Task: estimate the PET-MAD-S 1.6+D3(BJ) (machine-learned potential) result for cubic LiPbRuTa (space group F-43m).
Answer: unit cell volume 253.6 Å³, number of formula units Z 4 and volume per atom 15.85 Å³

Q: What does SevenNet-0 (machine-learned potential) give for Hf2Zr5N7 (space group R-3m)?
A: The cell volume (hexagonal axes) is 509.2 Å³ and the number of atoms in the cell is 42.